Simulation summary

Formula & Symmetry & Functional & Remark & Absorption onset (α = 1 μm⁻¹) [eV] \\
\hline
Hg$_{3}$Nb$_{2}$O$_{2}$F$_{8}$ & P1, No. 1 & r2SCAN+rVV10 with independent particles and HSE06's gap, where absorption reaches 1 per μm & by direct transitions alone, 0.02 eV above the indirect gap & 2.50 \\